We ran r2SCAN meta-GGA on hexagonal GdCo4B [P6/mmm, #191] and found that its volume dependence of the magnetic moment, ∂ln m/∂ln V is 0.67 and its hydrostatic bulk modulus is 158 GPa.

We ran r2SCAN meta-GGA on Sc5Cu2 [C2/c] and found that its resistivity–mean free path product along the worst axis is 71.7 ×10⁻¹⁶ Ω m².

When tetragonal Ga2SiSe [I-42d, #122] is calculated with Boltzmann equation in r2SCAN+rVV10, the proportion of κ_L due to wave-like phonon tunnelling at room temperature (Boltzmann equation, r2SCAN) is 1.06 %, the ratio of maximum to minimum directional lattice thermal conductivity at room temperature from the Boltzmann transport equation with the r2SCAN functional is 1.13, the smallest principal value of the lattice thermal conductivity tensor at room temperature from r²SCAN with van der Waals interactions is 11.51 W/m·K, the mean fractional phonon linewidth at room temperature from r²SCAN Boltzmann transport calculations is 0.78 % and the κ_l,avg (300 K, phonon BTE, r2SCAN) is 12.50 W/m·K.

We ran r2SCAN meta-GGA on tetragonal Cu3Ag [P4/mmm, #123] and found that its mean net atomic charge of Cu from Bader analysis is 0.03 e and its mean net atomic charge of Ag from Bader analysis is -0.09 e.

When Ca2GeSe4 [Ama2] is calculated with r2SCAN+rVV10, the C44 is 20.3 GPa, the C55 is 15.6 GPa and the C66 is 14.1 GPa.

We ran r2SCAN meta-GGA on monoclinic YRuGa2 [P21/m, #11] and found that its Ga–Ga nearest-neighbor distance is 2.53 Å, its nearest-neighbour Ru–Ga distance is 2.60 Å and its nearest-neighbour Y–Ru distance is 2.79 Å.

We ran r2SCAN with HSE06 band edges on a H interstitial (H_{i}) in cubic GeSi7 [P-43m, #215] and found that its ZPL energy for hole capture by the -1 charge state is 0.55 eV and its Franck–Condon shift for hole capture at charge -1 is 0.41 eV.

When monoclinic InClBr2 [C2, #5] is calculated with HSE06+D3, the volume is 31.2 Å³ per atom.

When orthorhombic Ag3SnCl8 [C222, #21] is calculated with r2SCAN+rVV10, the density of states at the Fermi energy is 0.43 per eV per atom.

When orthorhombic Sc3Bi2As [Fddd, #70] is calculated with r2SCAN+rVV10, the Drude plasma energy ħΩ_p is 2.59 eV, the root-mean-square Fermi velocity is 6.04 ×10⁵ m/s, the ρ_0λ product is 45.9 ×10⁻¹⁶ Ω m², the ħω_p,min is 2.52 eV, the largest intraband plasma frequency is 2.69 eV and the resistivity × MFP along the best axis is 42.5 ×10⁻¹⁶ Ω m².

When tetragonal MgZr4Ru5 [P4/mmm, #123] is calculated with r2SCAN meta-GGA, the imaginary dielectric function ε_2 (interband only) at 0.5 eV is 33, the imaginary dielectric function ε_2 (interband only) at 0.75 eV is 19, the imaginary dielectric function ε_2 (interband only) at 1 eV is 19, the imaginary dielectric function ε_2 (interband only) at 1.25 eV is 19, the imaginary dielectric function ε_2 (interband only) at 1.5 eV is 25 and the imaginary dielectric function ε_2 (interband only) at 2 eV is 19.

We ran HSE06 hybrid DFT on orthorhombic NaAlGeSe4 [I222, #23] and found that its calculated electronic band gap is 2.37 eV.

We ran r2SCAN+rVV10 on monoclinic In2SnI2Br2 [C2/m, #12] and found that its ΔH_f is -0.61 eV per atom.

When tetragonal HfZrIr4Zn2 [P4/mmm, #123] is calculated with r2SCAN meta-GGA, the Fermi-level density of states g(E_F) in the presence of SOC is 0.08 per eV per atom and the SOC-corrected cohesive energy is 5.77 eV per atom.

When Hf2NbPd9 [P4/mmm] is calculated with HSE12s, the electronic DOS in a window of about ±0.4 eV centered on the Fermi energy is 0.587 states/eV per atom.

When hexagonal Fe3SiTe2 [P63/mmc, #194] is calculated with r2SCAN+rVV10 (remark: without LO-TO splitting), the top zone-centre optical mode is 397 cm^-1.